Simulation summary

At the r2SCAN level, YNi$_{5}$B$_{2}$ (Immm, #71) shows a net moment of 0.00 μB/formula unit.

At the PBEsol+SOC level, Mn$_{2}$FeNi$_{9}$ (P$\bar{3}$m1, #164) shows a magnetic moment of 14.64 μB/formula unit.

At the r2SCAN level, Fe$_{2}$ZnAl (I4/mmm, #139) shows a total magnetic moment per formula unit of 0.00 μB.

According to r2SCAN+rVV10, Ni8LiCu3 (P-3m1) (remark: another spin order may be lower) has a net moment of 4.96 μB/formula unit.

According to r2SCAN, Sc$_{3}$Co$_{2}$In$_{4}$ (P$\bar{6}$, #174) (remark: the magnetic order is undecided) has a magnetic moment per formula unit of 0.66 μB.

According to r2SCAN, Ti$_{5}$Fe$_{4}$Rh (P4/mmm, #123) (remark: doubtful; another spin order may be lower) has a magnetic moment of 1.60 μB/formula unit.

According to PBE, ErCuSn (P63mc) (remark: 4f moments left out) has a magnetic moment of 0.00 μB/formula unit.

At the HISS level, Ni$_{2}$VPO$_{7}$ (Cm, #8) (remark: other calculations of this phase find no net moment) shows a magnetic moment per formula unit of 4.00 μB.